DFT results

Ba1 Ca3 N4 Si1 (I4_1/a, No. 88)
functional: HSE06
unit cell volume (Z = 16): 2359 Å³

B1 Fe1 H1 K1 O9 P2 (P2_1/c, No. 14)
functional: r²SCAN+U
cell volume V: 725.4 Å³
number of atoms in the cell: 60

Ga5 In2 Sb7 (R3m, No. 160)
functional: PET-OMat-S+D3(BJ) (machine-learned potential)
volume of the conventional unit cell (hexagonal axes, 42 atoms): 1283 Å³

CdO (Fm-3m)
functional: r²SCAN
volume of the conventional unit cell: 105.4 Å³
number of atoms in the cell: 8